DFT results

Crystal; Symmetry; System; Functional; Remark; net spin magnetic moment per cell [μ_B]
CrPt6Au; P4/mmm; neutral vacancy on the Cr sublattice (VCr), 32 atoms per supercell; r²SCAN+rVV10; doubtful; 8.362